First-principles data

We ran r2SCAN+rVV10 on C16H12N2O6Zn (#2) and found that its electron density-of-states effective mass is 3.9 mₑ, its electron effective density of states (Nc) at 300 K is 2e+20 cm⁻³, its energy separation to the next conduction band is 0.06 eV, its hole effective mass m_p* is 28 mₑ, its hole DOS effective mass is 8.4 mₑ and its valence-band effective DOS at 300 K is 6.2e+20 cm⁻³.